First-principles data

NbSi2N4 [No. 160] by r2SCAN => unit cell volume (hexagonal axes) 230.4 Å³, number of atoms in the cell 21
SrRu2GeAs [No. 107] by PET-OMat-S (machine-learned potential) => unit cell volume (10 atoms) 197.1 Å³
Mg6ZnS2Se5 [No. 160] by PBE0 => unit cell volume (hexagonal axes, Z = 3) 1041 Å³
MgHfRhGa [No. 216] by HSE06 => unit cell volume (Z = 4) 268.1 Å³, volume per atom 16.75 Å³
Y4CNO2 [No. 139] by r2SCAN => unit cell volume 234.7 Å³, number of formula units Z 2
IrSn2 [No. 225] by PBEsol => unit cell volume (12 atoms) 255.7 Å³
CaNi5Ga7 [No. 44] by r2SCAN => unit cell volume (26 atoms) 360.9 Å³
NbCoSi [No. 62] by r2SCAN => unit cell volume (Z = 4) 158.2 Å³